Crystal & Symmetry & Method & Result \\
\hline
IrNb$_{2}$Ti$_{8}$ & C2/m & r²SCAN & V$_{zz}$(Nb) -4.38 ×10²¹ V/m²; EFG asymmetry (Nb) 0.68; magnitude of the Nb quadrupole coupling constant 33.9 MHz; highest ν$_{NQR}$(Nb) 5.43 MHz \\
GaPtZr & P$\bar{6}$2m & r²SCAN & V$_{zz}$(Zr) -3.86 ×10²¹ V/m²; EFG asymmetry (Zr) 0.79; magnitude of the Zr quadrupole coupling constant 16.4 MHz; highest ν$_{NQR}$(Zr) 4.50 MHz; V$_{zz}$(Ga) -2.48 ×10²¹ V/m²; EFG asymmetry (Ga) 0.84 \\
Ga$_{5}$Pd$_{2}$MgCa$_{2}$ & P4/mbm & r²SCAN & V$_{zz}$(Ca) -3.75 ×10²¹ V/m²; EFG asymmetry (Ca) 0.32; magnitude of the Ca quadrupole coupling constant 3.70 MHz; highest ν$_{NQR}$(Ca) 0.784 MHz; V$_{zz}$(Mg) -0.57 ×10²¹ V/m²; EFG asymmetry (Mg) 0.00 \\
Fe$_{6}$La$_{12}$Sb & Im$\bar{3}$ & r²SCAN & V$_{zz}$(La) -10.5 ×10²¹ V/m²; EFG asymmetry (La) 0.38; magnitude of the La quadrupole coupling constant 52.4 MHz; highest ν$_{NQR}$(La) 11.1 MHz; V$_{zz}$(Fe) -2.06 ×10²¹ V/m²; EFG asymmetry (Fe) 0.51 \\
Bi$_{4}$GaSr$_{2}$ & I4/mmm & r²SCAN+rVV10 & V$_{zz}$(Sr) 2.09 ×10²¹ V/m²; EFG asymmetry (Sr) 0.58; magnitude of the Sr quadrupole coupling constant 15.4 MHz; highest ν$_{NQR}$(Sr) 2.49 MHz; V$_{zz}$(Ga) 3.55 ×10²¹ V/m²; EFG asymmetry (Ga) 0.00 \\
SnAg$_{4}$Mg & C2/m & r²SCAN & V$_{zz}$(Mg) 0.40 ×10²¹ V/m²; EFG asymmetry (Mg) 0.96; magnitude of the Mg quadrupole coupling constant 1.90 MHz; highest ν$_{NQR}$(Mg) 0.506 MHz; V$_{zz}$(Sn) 3.67 ×10²¹ V/m²; EFG asymmetry (Sn) 0.94 \\
GaCo$_{2}$ScC & Cmcm & r²SCAN & V$_{zz}$(C) -2.91 ×10²¹ V/m²; EFG asymmetry (C) 0.34 \\
Sn$_{2}$NiHf$_{6}$ & P$\bar{6}$2m & r²SCAN & V$_{zz}$(Ni) 7.29 ×10²¹ V/m²; EFG asymmetry (Ni) 0.00; magnitude of the Ni quadrupole coupling constant 28.6 MHz; highest ν$_{NQR}$(Ni) 14.3 MHz; V$_{zz}$(Sn) 13.4 ×10²¹ V/m²; EFG asymmetry (Sn) 0.00 \\
Ir$_{6}$Mg$_{5}$Si & Immm & r²SCAN & V$_{zz}$(Si) 0.95 ×10²¹ V/m²; EFG asymmetry (Si) 0.67 \\
AcTlCs$_{2}$Cl$_{6}$ & P2$_{1}$/c & r²SCAN+rVV10 & V$_{zz}$(Ac) 3.06 ×10²¹ V/m²; EFG asymmetry (Ac) 0.47 \\
C16H12AgClN2O4S & P-1 & r²SCAN+rVV10 & V$_{zz}$(Ag) 13.5 ×10²¹ V/m²; EFG asymmetry (Ag) 0.44; V$_{zz}$(S) -21.6 ×10²¹ V/m²; EFG asymmetry (S) 0.63; magnitude of the S quadrupole coupling constant 36.2 MHz; highest ν$_{NQR}$(S) 19.3 MHz \\
Ir$_{4}$Ru$_{5}$Nb$_{4}$ & I4/m & r²SCAN & V$_{zz}$(Nb) -2.86 ×10²¹ V/m²; EFG asymmetry (Nb) 0.20; magnitude of the Nb quadrupole coupling constant 22.2 MHz; highest ν$_{NQR}$(Nb) 3.68 MHz \\
AlMnIr$_{2}$ & P4/mmm & r²SCAN & V$_{zz}$(Mn) 0.98 ×10²¹ V/m²; EFG asymmetry (Mn) 0.22; magnitude of the Mn quadrupole coupling constant 7.83 MHz; highest ν$_{NQR}$(Mn) 2.33 MHz; V$_{zz}$(Al) -0.49 ×10²¹ V/m²; EFG asymmetry (Al) 0.09 \\
Ca2Pt6GeAs & Pmmn & r²SCAN & V$_{zz}$(Ca) 0.59 ×10²¹ V/m²; EFG asymmetry (Ca) 0.69; magnitude of the Ca quadrupole coupling constant 0.585 MHz; highest ν$_{NQR}$(Ca) 0.119 MHz; V$_{zz}$(Ge) -7.57 ×10²¹ V/m²; EFG asymmetry (Ge) 0.09 \\
InPb$_{2}$TlBr$_{6}$ & R3 & r²SCAN+rVV10 & V$_{zz}$(Tl) 3.90 ×10²¹ V/m²; EFG asymmetry (Tl) 0.00; V$_{zz}$(In) 0.20 ×10²¹ V/m²; EFG asymmetry (In) 0.00; magnitude of the In quadrupole coupling constant 3.82 MHz; highest ν$_{NQR}$(In) 0.636 MHz \\
AlZn$_{3}$Zr$_{12}$ & P4/mmm & r²SCAN & V$_{zz}$(Al) -0.12 ×10²¹ V/m²; EFG asymmetry (Al) 0.00; magnitude of the Al quadrupole coupling constant 0.426 MHz; highest ν$_{NQR}$(Al) 0.128 MHz \\